DFT results

When an In–Zn defect pair (In_Ga–Zn_Ga) in monoclinic Ga₂O₃ is calculated with DFT-HSE06, the total magnetisation (charge state +1) is 2 μB, the total magnetisation (charge state 0) is 1 μB and the total magnetisation (charge state -1) is 0 μB.
We ran DFT-HSE06 on Ga on Sn's site next to N on O's site in rutile SnO2 (P42/mnm) (remark: Ga_Sn–N_O(+3) has rearranged away from the named sites) and found that its total magnetisation (charge state +3) is 1 μB.
We ran DFT-HSE06 on a Ta–vacancy defect pair (Ta_Hf–V_Zr) in HfZrO₄ (Pc, No. 7) (ordered alloy structure) (remark: some electrons of Ta_Hf–v_Zr(-7) may be the host's own; Ta_Hf–v_Zr(-7) may not be converged; Ta_Hf–v_Zr can rearrange into a lower defect) and found that its total magnetisation (charge state -7) is 0 μB.
We ran DFT-HSE06 on a Nb–P defect pair (Nb_Mo–P_S) in 2H-MoS₂ and found that its total magnetisation (charge state 0) is 0 μB, its total magnetisation (charge state -1) is 1 μB and its total magnetisation (charge state -2) is 0 μB.
We ran DFT-HSE06 on a Si–H defect pair (Si_Ga–Hᵢ) in wurtzite GaN and found that its total magnetisation (charge state +2) is 0 μB and its total magnetisation (charge state 0) is 0 μB.
We ran DFT-HSE06 on a S–Si defect pair (S_Si–Siᵢ) in diamond cubic Si (Fd-3m, No. 227) (remark: S_Si–Si_i(0) has rearranged away from the named sites) and found that its total magnetisation (charge state 0) is 0 μB.
We ran DFT-HSE06 on S substituting for O in alpha-quartz GeO₂ and found that its total magnetisation (charge state +1) is 1 μB and its total magnetisation (charge state 0) is 0 μB.
When interstitial F next to interstitial H in monoclinic ZrO2 (P21/c) is calculated with DFT-HSE06 (remark: F_i–H_i can rearrange into a lower defect), the total magnetisation (charge state +1) is 1 μB, the total magnetisation (charge state 0) is 0 μB and the total magnetisation (charge state -2) is 0 μB.
We ran DFT-HSE06 on Be on Ga's site next to Te on Sb's site in zinc-blende GaSb (F-43m) and found that its total magnetisation (charge state 0) is 0 μB.
We ran DFT-HSE06 on an Al–B defect pair (Al_Si–B_Si) in quartz (SiO₂) (P3₂21, No. 154) (remark: the host may rearrange around Al_Si–B_Si(0)) and found that its total magnetisation (charge state 0) is 0 μB.
When a Hf–vacancy defect pair (Hf_Si–V_N) in beta-Si₃N₄ is calculated with DFT-HSE06, the total magnetisation (charge state +3) is 0 μB, the total magnetisation (charge state +1) is 0 μB, the total magnetisation (charge state 0) is 1 μB, the total magnetisation (charge state -1) is 0 μB, the total magnetisation (charge state -2) is 1 μB and the total magnetisation (charge state -3) is 0 μB.
We ran DFT-HSE06 on a Zr–H defect pair (Zr_La–Hᵢ) in hexagonal La₂O₃ and found that its total magnetisation (charge state +2) is 0 μB, its total magnetisation (charge state 0) is 0 μB and its total magnetisation (charge state -2) is 0 μB.
We ran DFT-HSE06 on a F–F defect pair (F_O–F_O) in rhombohedral LaAlO₃ (R-3c, No. 167) and found that its total magnetisation (charge state +2) is 0 μB.
When Ge on Si's site next to S on C's site in 4H-SiC (P63mc) is calculated with DFT-HSE06, the total magnetisation (charge state +2) is 0 μB, the total magnetisation (charge state +1) is 1 μB and the total magnetisation (charge state 0) is 0 μB.
We ran DFT-HSE06 on a Zn–vacancy defect pair (Zn_In–V_In) in cubic In₂O₃ (remark: the host may rearrange around Zn_In–v_In(0)) and found that its total magnetisation (charge state 0) is 2 μB.
When a Hf–La defect pair (Hf_Al–La_Al) in sapphire (Al₂O₃) is calculated with DFT-HSE06 (remark: Hf_Al–La_Al(+3) may not be converged), the total magnetisation (charge state +3) is 2 μB.